With HSE06, we obtain for gallium hopping between interstitial positions in orthorhombic YF3 (+1 charge state) a migration barrier (along [0 1 0]) of 0.60 eV.

Calculations on vacancy-assisted diffusion of substitutional gold on cobalt sites in fluorite-type CoSi2 with r2SCAN yield a migration barrier (in all three dimensions) of 2.53 eV and a top of the highest hop in which the guest moves of 2.29 eV.

With r2SCAN, we obtain for sulfur hopping between interstitial positions in orthorhombic Si2N2O (neutral) a migration barrier (along [0 0 1]) of 0.55 eV and a upper bound on the migration barrier (in all three dimensions) of 3.20 eV.

With RPA+ on HSE06's orbitals, we obtain for hydrogen hopping between interstitial positions in zinc-blende ZnSe (+1 charge state) (remark: this method missed its lab check) a migration barrier (in all three dimensions) of 0.61 eV.

With HSE06, we obtain for sulfur hopping between interstitial positions in α-quartz GeO2 (+2 charge state) a migration barrier (in all three dimensions) of 1.23 eV.

With r2SCAN, we obtain for carbon hopping between interstitial positions in ordered zinc-blende In0.5Ga0.5As (+2 charge state) a migration barrier (within the (0 0 1) plane) of 0.94 eV and a upper bound on the migration barrier (in all three dimensions) of 1.65 eV.

With CCSD(T) embedded in RPA+, we obtain for gallium vacancy diffusion in wurtzite GaN (-3 charge state) (remark: not checked against measurements) a migration barrier (one hop, over the second shortest distance, 3.18 Å) of 2.13 eV.

Calculations on vacancy-assisted diffusion of substitutional lanthanum on boron sites in zinc-blende BN (-3 charge state) with HSE06 yield a migration barrier (in all three dimensions) of 5.13 eV.

Calculations on silicon vacancy diffusion in Si7C [No. 215] (path: the easiest) with r2SCAN on a learned potential's paths yield a migration barrier of 0.73 eV.

Calculations on Cu migration by the interstitial mechanism in HfZrO4 (ordered ferroelectric, charge +2, unpaired electrons: 1) with r2SCAN (remark: this method missed its lab check) yield a migration barrier (along [1 0 0]) of 1.84 eV.

With HSE06, we obtain for chlorine hopping between interstitial positions in bulk 2H-MoS2 (-1 charge state) (remark: r2SCAN's barrier changed by -0.26 eV from the smaller supercell to the larger, so it may not be converged in the cell's size; r2SCAN's value in the smaller cell, where this and the later corrections are taken, differs from the larger cell's by 0.25 eV; this method missed its lab check) a migration barrier (within the (0 0 1) plane) of 1.27 eV.

Calculations on hydrogen hopping between interstitial positions in anatase TiO2 (+1 charge state) with HSE06 yield a migration barrier (within the (0 0 1) plane) of 0.51 eV.

Calculations on gold hopping between interstitial positions in rhombohedral YOF (+1 charge state) with HSE06 yield a migration barrier (within the (0 0 1) plane) of 1.73 eV.

With HSE06 on a learned potential's paths, we obtain for Ba migration by the interstitial mechanism in rock-salt BaO [Fm-3m] (charge: 2, path: the easiest) a migration barrier of 0.16 eV.